First-principles data

Task: estimate the DFT-r2SCAN result for In2O [P-3m1, no. 164].
Answer: theoretical density 6.645 g/cc, mean nearest-neighbour distance 2.423 Å, length of lattice vector a 3.202 Å, unit-cell parameter c 6.913 Å and average distance from the In site to its 3 nearest neighbors 2.423 Å
In the lab, In2O (phase not stated) shows a density of 6.99 g/cm³.